Within PBEsol, Th3Cd5 (space group Cmcm) is found to have a unit cell volume (Z = 4) of 829.6 Å³ and a volume per atom of 25.92 Å³.
Within PBEsol, trigonal GeSi3 (space group P3m1) is found to have a unit cell volume of 82.91 Å³ and a number of formula units Z of 1.
Within r²SCAN, orthorhombic ZnBe2Se3 (space group Cmc21) is found to have a unit cell volume of 453.1 Å³ and a number of atoms in the cell of 24.
Within PBEsol, KLiMgO2 (space group C2/m) is found to have a unit-cell volume of 258.1 Å³ and a number of atoms in the cell of 20.